Simulation summary

According to r2SCAN+U, monoclinic Fe4OF7 in No. 4 has an energy above the hull (EAH) of 38 meV/atom and a volumetric mass density of 4.31 g/cc.

At the DFT (r2SCAN) level, rhombohedral La3SnO6 in No. 148 shows an energy above the hull (EAH) of 104 meV/atom, an E_coh per atom of 6.34 eV/atom, a volumetric mass density of 5.99 g/cc and an energy of formation including the spin-orbit interaction of -3.126 eV/atom.

According to DFT (r2SCAN), trigonal ErYO2Se in No. 156 (remark: 4f levels left out) has an energy above the hull (EAH) of 2 meV/atom and a volumetric mass density of 7.19 g/cc.

According to DFT (r2SCAN), monoclinic Eu2(CO3)3 in No. 5 has an energy above the hull (EAH) of 0.0 meV/atom, an E_coh per atom of 5.95 eV/atom and a volumetric mass density of 4.02 g/cc.

At the r2SCAN+rVV10 level, monoclinic Tl2SrCeS4 in No. 10 shows an energy above the hull (EAH) of 38 meV/atom, an E_coh per atom of 4.46 eV/atom, a volumetric mass density of 5.72 g/cc and an energy of formation including the spin-orbit interaction of -1.506 eV/atom.

According to r2SCAN+rVV10, monoclinic Tl2TbBiS4 in No. 10 (remark: 4f levels left out) has an energy above the hull (EAH) of 0.0 meV/atom, a volumetric mass density of 7.13 g/cc and an energy of formation including the spin-orbit interaction of -1.050 eV/atom.

At the DFT (r2SCAN) level, monoclinic Ta2O5 in No. 8 shows an energy above the hull (EAH) of 56 meV/atom, an E_coh per atom of 7.34 eV/atom, a volumetric mass density of 8.20 g/cc and an energy of formation including the spin-orbit interaction of -3.029 eV/atom. In experiments on Ta2O5 (phase not stated), the cohesive energy is 7.16 eV per atom (atomization enthalpy at 298 K, from measured heats, thermochemical cycle), the density is 7.93 g/cm³ (298 K) and the formation enthalpy is -488.8 kcal/mol (298 K, combustion calorimetry).

At the r2SCAN+rVV10 level, rhombohedral SrThAs2 in No. 166 shows an energy above the hull (EAH) of 0.0 meV/atom, an E_coh per atom of 5.22 eV/atom, a volumetric mass density of 6.65 g/cc and an energy of formation including the spin-orbit interaction of -1.614 eV/atom.

At the r2SCAN+rVV10 level, trigonal SrMn2Sb2 in No. 164 shows an energy above the hull (EAH) of 0.0 meV/atom, an E_coh per atom of 3.55 eV/atom, a volumetric mass density of 5.27 g/cc and an energy of formation including the spin-orbit interaction of -0.661 eV/atom.

At the DFT (r2SCAN) level, tetragonal ScSnNbO6 in No. 102 shows an energy above the hull (EAH) of 47 meV/atom, an E_coh per atom of 6.23 eV/atom, a volumetric mass density of 5.44 g/cc and an energy of formation including the spin-orbit interaction of -2.813 eV/atom.

At the DFT (r2SCAN) level, cubic YbRhF6 in No. 225 shows an energy above the hull (EAH) of 67 meV/atom, an E_coh per atom of 4.49 eV/atom, a volumetric mass density of 4.69 g/cc and an energy of formation including the spin-orbit interaction of -2.918 eV/atom.

According to r2SCAN+rVV10, orthorhombic Ba2CaSe3 in No. 70 has an energy above the hull (EAH) of 45 meV/atom, an E_coh per atom of 4.79 eV/atom and a volumetric mass density of 4.70 g/cc.

At the r2SCAN+rVV10 level, monoclinic SrAl2SiS6 in No. 15 shows an energy above the hull (EAH) of 81 meV/atom, an E_coh per atom of 4.61 eV/atom and a volumetric mass density of 2.45 g/cc.

According to DFT (r2SCAN), orthorhombic Cs2Al2As2O7 in No. 44 has an energy above the hull (EAH) of 0.0 meV/atom, an E_coh per atom of 4.94 eV/atom and a volumetric mass density of 3.94 g/cc.

At the r2SCAN+U level, Li4CoPtO6 in C2 shows an energy above the hull (EAH) of 3 meV/atom, a volumetric mass density of 6.08 g/cc and an energy of formation including the spin-orbit interaction of -1.630 eV/atom.

At the DFT (r2SCAN) level, rhombohedral AgAsF6 in No. 148 shows an energy above the hull (EAH) of 0.0 meV/atom, an E_coh per atom of 3.46 eV/atom and a volumetric mass density of 4.40 g/cc.

According to r2SCAN+rVV10, trigonal NaInZrBr6 in No. 163 has an energy above the hull (EAH) of 33 meV/atom, an E_coh per atom of 3.51 eV/atom and a volumetric mass density of 3.93 g/cc.

According to DFT (r2SCAN), cubic CuBC4N4 in No. 215 has an energy above the hull (EAH) of 492 meV/atom, an E_coh per atom of 5.76 eV/atom and a volumetric mass density of 1.90 g/cc. In experiments on it, the density is 1.94 g/cm³ (experimental density, not X-ray).

At the DFT (r2SCAN) level, orthorhombic NaMnPaS4 in No. 74 shows an energy above the hull (EAH) of 43 meV/atom, an E_coh per atom of 4.74 eV/atom, a volumetric mass density of 4.31 g/cc and an energy of formation including the spin-orbit interaction of -1.529 eV/atom.

According to DFT (r2SCAN), monoclinic CsBeUN3 in No. 11 has an energy above the hull (EAH) of 25 meV/atom, an E_coh per atom of 5.16 eV/atom, a volumetric mass density of 6.70 g/cc and an energy of formation including the spin-orbit interaction of -1.148 eV/atom.

At the r2SCAN+rVV10 level, CsKCeS3 in C2/c shows an energy above the hull (EAH) of 94 meV/atom, an E_coh per atom of 4.28 eV/atom and a volumetric mass density of 3.32 g/cc.

According to DFT (r2SCAN), monoclinic Cs2Rb3F5 in No. 12 has an energy above the hull (EAH) of 34 meV/atom, an E_coh per atom of 3.63 eV/atom and a volumetric mass density of 4.16 g/cc.

At the r2SCAN+U level, monoclinic K2Co(SeO4)2·6H2O in No. 14 shows an energy above the hull (EAH) of 0.0 meV/atom and a volumetric mass density of 2.57 g/cc. As measured, it has a density of 2.514 g/cm³ (monoclinic).

At the r2SCAN+rVV10 level, Fr2NpI6 in Fm-3m shows an energy above the hull (EAH) of 0.0 meV/atom, a volumetric mass density of 5.76 g/cc and an energy of formation including the spin-orbit interaction of -1.479 eV/atom.

According to DFT (r2SCAN), ZnSe3O9 in Cc has an energy above the hull (EAH) of 70 meV/atom, an E_coh per atom of 3.40 eV/atom and a volumetric mass density of 3.74 g/cc.

According to r2SCAN+rVV10, orthorhombic YAgSnTe3 in No. 63 has an energy above the hull (EAH) of 54 meV/atom, an E_coh per atom of 3.85 eV/atom, a volumetric mass density of 6.63 g/cc and an energy of formation including the spin-orbit interaction of -0.754 eV/atom.

According to DFT (r2SCAN), trigonal CaSn(OH)2Br2 in No. 156 has an energy above the hull (EAH) of 68 meV/atom, an E_coh per atom of 3.85 eV/atom, a volumetric mass density of 4.00 g/cc and an energy of formation including the spin-orbit interaction of -1.552 eV/atom.

According to r2SCAN+U+rVV10, monoclinic CoO2 in No. 8 has an energy above the hull (EAH) of 200 meV/atom and a volumetric mass density of 5.10 g/cc.

According to r2SCAN+U, orthorhombic BaEr2NiO5 in No. 71 (remark: 4f levels left out) has an energy above the hull (EAH) of 12 meV/atom, a volumetric mass density of 8.43 g/cc and a net magnetisation without the 4f contribution of 0.00 μB per formula unit.

According to DFT (r2SCAN), orthorhombic RaSrY4O8 in No. 26 has an energy above the hull (EAH) of 12 meV/atom, an E_coh per atom of 6.59 eV/atom, a volumetric mass density of 6.14 g/cc and an energy of formation including the spin-orbit interaction of -3.558 eV/atom.

According to r2SCAN+rVV10, Rb2Er2TeS6 in C2/m (remark: 4f levels left out) has an energy above the hull (EAH) of 13 meV/atom and a volumetric mass density of 4.41 g/cc.

At the r2SCAN+U level, RaCeCl4 in C2/c shows an energy above the hull (EAH) of 0.0 meV/atom and a volumetric mass density of 4.47 g/cc.